Computed values

Compound	Symmetry	Method	Band centre from the Fermi level (filled shells, S 3p) [eV]
monoclinic rubidium copper scandium sulfide Rb$_{2}$Cu$_{2}$ScS$_{4}$	C2/m	r2SCAN meta-GGA	-2.72